DFT results

Compound; Symmetry; Case; Method; Remark; Result
CuCoF4 (copper cobalt fluoride); Cmmm, orthorhombic; -; r2SCAN+U; -; "electron density-of-states effective mass 1.4 mₑ; effective density of states in the conduction band at 300 K 4.3e+19 cm^-3; energy separation to the opposite-spin conduction band minimum 2.56 eV; hole effective mass mp* 4.2 mₑ; density of states effective mass of holes 6.6 mₑ; NV (300 K) 4.2e+20 cm^-3"
tetragonal KN3; I4/mcm; electrons; r2SCAN + SOC; -; "300 K Seebeck coefficient when doped to 1e+18 carriers per cubic centimeter -526 μV/K; 300 K Seebeck coefficient when doped to 1e+19 carriers per cubic centimeter -330 μV/K; 300 K Seebeck coefficient when doped to 1e+20 carriers per cubic centimeter -152 μV/K; 300 K Seebeck coefficient when doped to 1e+21 carriers per cubic centimeter -65 μV/K"
BaSi2P2; P42mc, tetragonal; Se atom occupying a P lattice site, in the growth limit that most favours this defect; r2SCAN with HSE06 band edges; -; "E_form at the VBM (q = +1) 0.68 eV; E_form at the VBM (q = 0) 1.98 eV; E_form at the VBM (q = -1) 3.59 eV"
TeSO; P-1, triclinic; -; r2SCAN+rVV10; -; "ρ_calc 4.63 g/cc; formation energy with respect to competing phases 42 meV per atom; cohesive energy (E_coh) 3.37 eV per atom"
ScRh4PdGa2; P4/mmm; -; DFT (r2SCAN); -; "m(Sc) -0.05 μB; m(Rh) 0.28 μB; m(Pd) 0.27 μB"
LiN3 (lithium nitride); C2/m, monoclinic; -; DD-r2SCANH; -; Eg^dir − Eg (DD-r2SCANH) 0.52 eV
InZr4N3 (indium zirconium nitride); P63/mmc, hexagonal; -; DFT (r2SCAN); -; atomic volume 15 Å³ per atom
Rb4Np3PuO12; Fmmm; -; r2SCAN shifted to the HSE06 gap; -; "computed absorption threshold measured from the band-gap energy 0.00 eV; photon energy hν at the 10 per micron onset of direct absorption 2.52 eV; direct absorption coefficient at 589 nm 0.00 per μm; ideal PCE at 0.5 μm absorber thickness (direct transitions only) 15.3 %"
Ba3HgAl2O5Te; P213, cubic; -; DFT (r2SCAN); with spin-orbit coupling; formation energy with respect to competing phases 112 meV per atom
BaCoCl4 (barium cobalt chloride); I41/amd, tetragonal; -; hybrid DFT (HSE06); -; computed smallest direct gap 4.80 eV
Cs3ZnCl5; I4/mcm; -; hybrid DFT (HSE06); -; "high-frequency dielectric constant ε∞ 2.59; index of refraction (n) 1.61; refractive index anisotropy (Δn) 0.002; reflectance R (hν < Eg) 0.054; electronic polarizability volume 24.6 Å³ per formula unit"
alpha-NaVO3; C2/c; -; DFT (r2SCAN); -; "B/G ratio 1.78; longitudinal speed of sound 4.68 km/s; speed of sound (transverse waves) 2.65 km/s; mean sound velocity vm 2.95 km/s; θ_Debye 366 K; minimum lattice thermal conductivity κ_min 0.96 W/mK"